Bi7O5F11 (space group C2, monoclinic) by r²SCAN → electron Fröhlich coupling constant 3.96, electron-polaron binding energy Eb 202 meV, effective mass of the electron polaron 3.1 m0, average LO phonon energy 48 meV
Li7SbO6 (space group R3, rhombohedral) by r²SCAN → electron Fröhlich coupling constant 2.44, electron-polaron binding energy Eb 203 meV, effective mass of the electron polaron 1.1 m0, average LO phonon energy 80 meV
SrCu2GeSe4 (space group Ama2, orthorhombic) by r²SCAN → electron Fröhlich coupling constant 0.795, electron-polaron binding energy Eb 16 meV, effective mass of the electron polaron 0.62 m0, Fröhlich coupling constant α for holes 1.27, hole polaron binding energy 26 meV, hole polaron effective mass 1.4 m0
CsErS2 (space group P63/mmc, hexagonal) by r2SCAN+rVV10 and r2SCAN → electron Fröhlich coupling constant 1.78, electron-polaron binding energy Eb 61 meV, effective mass of the electron polaron 0.68 m0
PbB2O3F2 (space group P31m, trigonal) by r²SCAN → electron Fröhlich coupling constant 4.23, electron-polaron binding energy Eb 225 meV, effective mass of the electron polaron 2.9 m0, average LO phonon energy 50 meV
SrCaMgAs2 (space group Cmc21, orthorhombic) by r2SCAN+rVV10 and r2SCAN → electron Fröhlich coupling constant 0.965, electron-polaron binding energy Eb 25 meV, effective mass of the electron polaron 0.42 m0, Fröhlich coupling constant α for holes 1.01, hole polaron binding energy 27 meV, hole polaron effective mass 0.49 m0
MgCdTe2 (space group Pmc21) by r2SCAN+rVV10 and r2SCAN → electron Fröhlich coupling constant 0.478, electron-polaron binding energy Eb 12 meV, effective mass of the electron polaron 0.17 m0, Fröhlich coupling constant α for holes 1.12, hole polaron binding energy 29 meV, hole polaron effective mass 1.2 m0
RbTbS2 (space group R-3m, rhombohedral) by r2SCAN+rVV10 and r2SCAN → electron Fröhlich coupling constant 1.97, electron-polaron binding energy Eb 70 meV, effective mass of the electron polaron 0.80 m0, Fröhlich coupling constant α for holes 2.37, hole polaron binding energy 84 meV, hole polaron effective mass 1.4 m0
Ga5P3Te2S (space group Pmm2, orthorhombic) by r²SCAN → electron Fröhlich coupling constant 0.247, electron-polaron binding energy Eb 7.9 meV, effective mass of the electron polaron 0.21 m0, Fröhlich coupling constant α for holes 0.437, hole polaron binding energy 15 meV, hole polaron effective mass 0.58 m0
Sr4Sn3O10 (space group I4/mmm, tetragonal) by r²SCAN → electron Fröhlich coupling constant 2.22, electron-polaron binding energy Eb 117 meV, effective mass of the electron polaron 0.51 m0, Fröhlich coupling constant α for holes 4.97, hole polaron binding energy 272 meV, average LO phonon energy 51 meV
Sr6HfO8 (space group Fm-3m, cubic) by r²SCAN → electron Fröhlich coupling constant 2.38, electron-polaron binding energy Eb 150 meV, effective mass of the electron polaron 0.81 m0, average LO phonon energy 61 meV
LiDyS2 (space group R-3m, rhombohedral) by r²SCAN → electron Fröhlich coupling constant 1.70, electron-polaron binding energy Eb 74 meV, effective mass of the electron polaron 0.66 m0, Fröhlich coupling constant α for holes 2.53, hole polaron binding energy 111 meV, hole polaron effective mass 1.9 m0
dinitrogen trioxide (space group P212121, orthorhombic) by r2SCAN+rVV10 and r2SCAN → electron Fröhlich coupling constant 10.3, Fröhlich coupling constant α for holes 7.94, average LO phonon energy 28 meV
Y3InO6 (space group R-3) by r²SCAN → electron Fröhlich coupling constant 1.67, electron-polaron binding energy Eb 124 meV, effective mass of the electron polaron 0.64 m0, average LO phonon energy 73 meV
Ba2HoTaO6 (space group I4/m) by r²SCAN → electron Fröhlich coupling constant 2.74, electron-polaron binding energy Eb 182 meV, effective mass of the electron polaron 1.4 m0, average LO phonon energy 64 meV
Sn(NH2)2F2 (space group C2/m, monoclinic) by r2SCAN+rVV10 and r2SCAN → electron Fröhlich coupling constant 2.22, electron-polaron binding energy Eb 108 meV, effective mass of the electron polaron 0.65 m0, Fröhlich coupling constant α for holes 4.72, hole polaron binding energy 251 meV, average LO phonon energy 47 meV